Computed values

## orthorhombic CsO(011)/rhombohedral CaCN2(11-20) heterojunction
r2SCAN+rVV10 with HSE06 band edges results
VBO (film − the substrate): 1.38 eV
CBO (film − the substrate): -0.24 eV